First-principles data

With PET-OMat, harmonic, at constant volume, on a structure that the potential relaxed and DFT didn't, we obtain for BaTi4Cu2 (Cmmm) a harmonic heat capacity at 298 K by a learned potential of 164.5 J/(mol K). With PBEsol+DMFT, we obtain for Ru2Y2O7 (Fd-3m, No. 227) (-3% (001) biaxial strain, out-of-plane dimension fixed) an electronic heat capacity coefficient γ of 135.7 mJ/(mol K²). With r2SCAN, we obtain for Mo3NaSe3 (P63/m, No. 176) an energy above hull of 0.0 meV/atom, a cohesive energy of 4.40 eV/atom, a states at Fermi level of 0.011 per eV per atom, an unenhanced Sommerfeld coefficient of 0.21 mJ/(mol K²) and a density of 6.08 g/cm³. With PBEsol+DMFT, we obtain for Al3Co4W (I4/mmm, No. 139) an electronic heat capacity coefficient γ of 47.992 mJ/(mol K²).